With DFT-r2SCAN, we obtain for wollastonite-2M (CaSiO$_3$) (evaluated at temperature T = 600 K) a Λ$_{median}$ of heat-carrying phonons of 16 nm, a v$_{median}$ of heat-carrying phonons of 3.8 km/s and a median phonon scattering time for heat-carrying modes of 4.0 ps.
With r²SCAN+rVV10, we obtain for Sr4P2Se in Fd-3m (at 300 K) a Λ$_{median}$ of heat-carrying phonons of 36 nm, a v$_{median}$ of heat-carrying phonons of 1.9 km/s and a median phonon scattering time for heat-carrying modes of 17 ps.